{"formula": "orthorhombic CaNiIn₄", "sg": "Pmma", "xc": "r2SCAN", "unscreened plasma energy of free electrons [eV]": 4.07, "least unscreened plasma energy over polarisations [eV]": 3.33, "lowest plasmon [eV]": 11.99, "plasmonic quality −ε1/ε2 at 633 nm": 0.51, "sunlight absorbed by an opaque piece [%]": 34, "daylight through a 10 nm film [%]": 17}
{"formula": "monoclinic CaSbS₂I", "sg": "C2/m", "case": "Mössbauer hyperfine parameters of 121Sb", "xc": "r²SCAN+rVV10", "isomer shift against InSb (Sb) [mm/s]": -6.43, "quadrupole coupling (Sb) [mm/s]": 10.21, "field gradient Vzz (Sb) [×10²¹ V/m²]": -23.3, "field gradient's asymmetry (Sb)": 0.07}
{"formula": "TlErS2", "sg": "R-3m", "case": "holes", "xc": "r²SCAN with spin–orbit coupling", "Seebeck coefficient at 300 K (doping 1e+18 per cm³) [μV/K]": 377, "Seebeck coefficient at 300 K (doping 1e+19 per cm³) [μV/K]": 190, "Seebeck coefficient at 300 K (doping 1e+20 per cm³) [μV/K]": 59}
{"formula": "monoclinic Li₂ZnSnSe₄", "sg": "Pc", "case": "(010)-oriented surface, LiZnSe₂ termination above LiSnSe₂, from the bulk band edges", "xc": "HSE06", "surface ionization energy [eV]": 6.52}
{"formula": "monoclinic MgInF₅", "sg": "C2/c", "xc": "r2SCAN", "static dielectric constant": 7.3}
{"formula": "KLiPbF4", "sg": "P21/m", "xc": "r2SCAN", "formation energy [eV/atom]": -2.78}
{"formula": "tetragonal Hf₂NiPd₃", "sg": "P4mm", "xc": "r2SCAN", "permittivity at 633 nm (ε1)": 5.0, "permittivity at 633 nm (ε2)": 10}
{"formula": "tetragonal BaLa₂CuO₅", "sg": "I4cm", "xc": "r²SCAN+U", "electrons per atom (filled shells, Cu 3d)": 9.2, "band centre from the valence band top (filled shells, Cu 3d) [eV]": -3.69, "electrons per atom (filled shells, O 2p)": 5.0, "band centre from the valence band top (filled shells, O 2p) [eV]": -2.00}
{"formula": "α-Zr", "sg": "P6₃/mmc", "case": "for T = 600 K", "xc": "r2SCAN", "cubic forces at classical thermal displacements percent of harmonic": 22, "four phonon percent of heat carrying phonons scattering": 8, "tunnelling percent of conductivity": 2}
{"formula": "orthorhombic Y₂TeO₆", "sg": "P2₁2₁2₁", "xc": "r2SCAN", "mean Bader basin volume (Y) [Å³]": 12.6, "mean Bader basin volume (Te) [Å³]": 8.4, "mean Bader basin volume (O) [Å³]": 14.2}
{"formula": "Ba2YCr2F11", "sg": "P32", "xc": "r²SCAN+U shifted to the HSE06 gap", "onset of direct absorption at 1 per μm [eV]": 4.28, "calculated onset above band gap [eV]": 0.01, "onset of direct absorption at 10 per μm [eV]": 9.07, "direct absorption at 589 nm [per μm]": 0.00, "efficiency of an ideal solar cell 0.5 μm thick by direct absorption [%]": 0.0}
{"formula": "YMg2Co", "sg": "P-1", "xc": "r2SCAN", "resistivity times mean free path along worst axis [×10⁻¹⁶ Ω m²]": 39.7}
{"formula": "tetragonal Hg₂CdZnS₄", "sg": "I4̄2m", "xc": "r²SCAN with spin–orbit coupling", "remark": "The undoped crystal's own electrons and holes change the coefficient by 10 μV/K or more up to 10¹⁸ per cm³ at 900 K, and the second set's often at heavier doping and lower temperature too. Those values hang on the gap, and on giving electrons and holes the same relaxation time. r2SCAN usually makes a gap too narrow. HSE06 gives these bands a gap of 1.38 eV", "undoped Seebeck coefficient (a, 600 K) [μV/K]": -460, "undoped Seebeck coefficient (a, 900 K) [μV/K]": -291, "undoped Seebeck coefficient (c, 600 K) [μV/K]": -441, "undoped Seebeck coefficient (c, 900 K) [μV/K]": -275}
{"formula": "cubic BaF₂ (111) grown on hexagonal CdS (112̄0)", "xc": "r²SCAN+rVV10 with HSE06 band edges", "valence offset (film less substrate) [eV]": -3.21, "conduction offset (film less substrate) [eV]": 3.43}
{"formula": "hexagonal Zr₂NiP₂", "sg": "P6₃/mmc", "xc": "r2SCAN", "resistivity at 300 K (a) [μΩ cm]": 29, "resistivity at 300 K (c) [μΩ cm]": 36}
{"formula": "triclinic CrSn₂F₆", "sg": "P1̄", "xc": "r²SCAN+U+rVV10", "calculated band gap [eV]": 1.96}